First-principles data

Calculations on C4 Hf2 Ti3 (#12) with the bands' velocities (r2SCAN, with PBEsol's spin-orbit correction) yield a plasma energy in r2SCAN of 3.49 eV.